Computed values

Within r²SCAN+rVV10, C7H14BiNO2S2 (P21) is found to have a S 3p orbital occupancy per atom of 4.3 and an occupied S 3p band center relative to the valence band maximum of -1.81 eV.

Within r2SCAN meta-GGA, La3Pd2ZnIn3 (P-62m) is found to have a La 5d orbital occupancy per atom of 2.1, an occupied La 5d band centre relative to E_F of -2.17 eV, a La 4f orbital occupancy per atom of 0.2, an occupied La 4f band centre relative to E_F of -1.60 eV, a Pd 4d orbital occupancy per atom of 9.2 and an occupied Pd 4d band centre relative to E_F of -3.21 eV.